Calculated properties

Fe3(O2)4(PO4)2 in P-1 by r²SCAN+U+rVV10 -> elastic constant C11 62.9 GPa, elastic constant C12 27.9 GPa, elastic constant C13 11.8 GPa, elastic constant C22 66.7 GPa, elastic constant C23 11.3 GPa, elastic constant C33 19.4 GPa
KMo3Se3 in P63/m by r2SCAN meta-GGA -> elastic constant C11 37.1 GPa, elastic constant C12 17.6 GPa, elastic constant C13 12.2 GPa, elastic constant C33 241 GPa, elastic constant C44 16.0 GPa
Sr2NiRhGa4 in Amm2 by r2SCAN meta-GGA -> elastic constant C11 113 GPa, elastic constant C12 65.8 GPa, elastic constant C13 34.1 GPa, elastic constant C22 137 GPa, elastic constant C23 28.7 GPa, elastic constant C33 84.6 GPa
CrSbS3 in P21/m by r²SCAN+rVV10 -> elastic constant C46 0.3 GPa
C4H8Cl3MoO2 in P-1 by r²SCAN+rVV10 -> elastic constant C11 22.2 GPa, elastic constant C12 14.0 GPa, elastic constant C13 6.5 GPa, elastic constant C22 22.4 GPa, elastic constant C23 6.0 GPa, elastic constant C33 27.8 GPa
beta-K2SO4-type Tl2SeO4 by r2SCAN meta-GGA -> elastic constant C44 6.0 GPa, elastic constant C55 6.7 GPa, elastic constant C66 9.1 GPa
C5H6N3Br in P-1 by r²SCAN+rVV10 -> elastic constant C11 14.0 GPa, elastic constant C12 8.4 GPa, elastic constant C13 7.2 GPa, elastic constant C22 25.5 GPa, elastic constant C23 3.7 GPa, elastic constant C33 28.4 GPa
Ta2CrFe in Fm-3m by r2SCAN meta-GGA -> elastic constant C11 447 GPa, elastic constant C12 125 GPa, elastic constant C44 86.4 GPa
Zr3Fe8Zn in R3m by r2SCAN meta-GGA -> elastic constant C11 232 GPa, elastic constant C12 81.9 GPa, elastic constant C13 74.0 GPa, elastic constant C33 242 GPa, elastic constant C44 58.5 GPa, elastic constant C14 -17.7 GPa
Sb2(HPO3)3 in P-1 by r2SCAN meta-GGA -> elastic constant C24 10.6 GPa, elastic constant C25 3.6 GPa, elastic constant C26 -3.3 GPa, elastic constant C34 2.0 GPa, elastic constant C35 11.4 GPa, elastic constant C36 -3.5 GPa
Gd3NbO7 in P-1 by r2SCAN meta-GGA -> elastic constant C45 7.0 GPa, elastic constant C46 -2.0 GPa, elastic constant C56 4.9 GPa
Sr2AuGe2 in C2/m by r2SCAN meta-GGA -> elastic constant C46 -6.3 GPa